At the PBEsol level, Zn₂PF [R3̄m, rhombohedral] shows a cell volume V (hexagonal axes, 12 atoms) of 175.4 Å³.